## CsCuO in Cmcm
GGA-PBE results
unit cell volume (Z = 4): 329.6 Å³

## TiVTa2O8 in Imm2
BEEF-vdW results
unit cell volume: 276.2 Å³
number of atoms in the cell: 24